InGa2As3 in I-4m2
functional: GFN1-xTB (tight binding)
unit cell volume (Z = 2): 294.5 Å³

TlGa4AlP6 in P3m1
functional: DFT-r2SCAN
unit cell volume: 256.6 Å³
number of formula units Z: 1

Hg3SeTe2 in P3m1
functional: vdW-DF-cx
unit cell volume: 200.1 Å³
number of formula units Z: 1

Ba2Si in Pnma
functional: DFT-r2SCAN
unit cell volume: 463.5 Å³
number of atoms in the cell: 12

YAl5As5Se in P1
functional: DFT-HSE06
unit cell volume (12 atoms): 233.4 Å³

Mo3Co4Ni5 in P4/mmm
functional: PET-OMat-S (machine-learned potential)
unit cell volume (Z = 1): 140.8 Å³

α-SnO in P4/nmm
functional: rVV10
unit cell volume: 74.85 Å³
number of formula units Z: 2
volume per atom: 18.71 Å³

Ba5Ru4O15 in R-3m
functional: DFT-r2SCAN
unit cell volume (hexagonal axes, 72 atoms): 1004 Å³

HfZrZn2 in Fm-3m
functional: DFT-r2SCAN
unit cell volume: 287.7 Å³
number of formula units Z: 4
volume per atom: 17.98 Å³

TiW3Si2 in P6122
functional: DFT-r2SCAN
unit cell volume: 523.4 Å³
number of atoms in the cell: 36

TiTcO4 in Cmmm
functional: DFT-r2SCAN
unit cell volume (12 atoms): 129.1 Å³

ZrSnSb in Fddd
functional: DFT-r2SCAN
unit cell volume (Z = 16): 1189 Å³

Hg4S3Te in Cm
functional: PET-MAD-S 1.6 (machine-learned potential)
unit cell volume: 452.9 Å³
number of formula units Z: 2

AgCu3Ni2Sn2 in Amm2
functional: DFT-PBE
unit cell volume: 236.7 Å³
number of atoms in the cell: 16

CaFeMnP2 in I-4m2
functional: DFT-PBEsol
unit cell volume: 141.2 Å³
number of atoms in the cell: 10

LaRu4P12 in Im-3
functional: DFT-PBEsol
unit cell volume: 517.5 Å³
number of formula units Z: 2

ZnP4 (zinc tetraphosphide) in P41212
functional: DFT-PBEsol
unit cell volume: 355.3 Å³
number of atoms in the cell: 20

Mo2Ni3Ag3 in Pm
functional: DFT-PBE
unit cell volume (Z = 1): 118.0 Å³
volume per atom: 14.75 Å³

Ca4Pd4ZnHg in C2/m
functional: DFT-HSE06
unit cell volume: 447.7 Å³
number of formula units Z: 2

Ba3SnTe4 in Pmm2
functional: DFT-PBEsol
unit cell volume: 319.6 Å³
number of atoms in the cell: 8

Sn3Ge6Si in R3m
functional: rev-vdW-DF2
unit cell volume (hexagonal axes): 819.9 Å³
number of formula units Z: 3

Ba2Ce3S8 in C2/m
functional: r2SCAN+rVV10
unit cell volume: 805.5 Å³
number of atoms in the cell: 26

ZrTiSi2 in Pmc21
functional: DFT-PBEsol
unit cell volume: 128.0 Å³
number of formula units Z: 2

Ag2Ga2SeTe3 in C2
functional: DFT-r2SCAN
unit cell volume: 466.8 Å³
number of atoms in the cell: 16

MgMoTeO6 (magnesium tellurite molybdate) in P21212
functional: DFT-r2SCAN
unit cell volume: 238.0 Å³
number of formula units Z: 2
volume per atom: 13.22 Å³

HoRhBi in Pnma
functional: DFT-PBE
unit cell volume (Z = 4): 271.3 Å³
volume per atom: 22.61 Å³

MgSc2Ta in Cmmm
functional: DFT-r2SCAN
unit cell volume (Z = 2): 175.0 Å³

alpha-hexaboron monoxide
functional: DFT-r2SCAN
unit cell volume (hexagonal axes): 307.5 Å³
number of formula units Z: 6

FeCo3 in I4/mmm
functional: MEAM (force field)
unit cell volume: 181.3 Å³
number of atoms in the cell: 16

Ag2GeS2Te in Imm2
functional: DFT-r2SCAN
unit cell volume (Z = 2): 303.4 Å³

HfTc4C5 in P63/mmc
functional: DFT-r2SCAN
unit cell volume (20 atoms): 206.2 Å³

CO2 (carbon dioxide) in Pbcn
functional: DFT (LDA)
unit cell volume (Z = 4): 141.2 Å³